Simulation summary

compound  symmetry  theory  result
Rh2PtCu2Al3  Cmm2  GGA-PBEsol  unit cell volume (Z = 2) 213.3 Å³
yttrium rhodium silicide Y2Rh2Si3  No. 63  r²SCAN  unit cell volume 490.6 Å³; number of atoms in the cell 28
ordered Cd0.5Zn0.5S  No. 160  GGA-PBE  unit cell volume (hexagonal axes, 12 atoms) 275.2 Å³
SrAl2Ge2O8  No. 147  r²SCAN  unit cell volume 189.9 Å³; number of formula units Z 1; volume per atom 14.61 Å³